Calculated properties

Calculations on InAlO3 (No. 161) (-1.5% biaxial strain in the (0001) plane, other dimensions held) with rev-vdW-DF2 yield a m_h* (harmonic average over directions) of 2.277 mₑ.

With GGA-PBEsol, we obtain for HgGeF6 (No. 148) (remark: doubtful) a m_h* (harmonic average over directions) of 3.285 mₑ.

Calculations on Sr2In2O2S3 (No. 12) with EV93 (remark: doubtful) yield a m_h* (harmonic average over directions) of 1.238 mₑ.

Calculations on Cd2ZnSSe2 (No. 36) (+2.4% uniaxial strain along [100]) with mBJ yield a m_h* (harmonic average over directions) of 0.582 mₑ.